Computed values

Formula, Symmetry, Method, Result
HoAu4, I4/m, DFT-r2SCAN, unit cell volume (10 atoms) 188.8 Å³
Li2GeS3, Cc, DFT-PBE, unit cell volume 499.0 Å³; number of formula units Z 4
In3AsSb2, Cmc2_1, PET-OMat-S (machine-learned potential), cell volume (Z = 4) 675.9 Å³
ZnAlBS4, I-4, DFT-HSE06, volume of the conventional unit cell (14 atoms) 263.9 Å³; volume per atom 18.85 Å³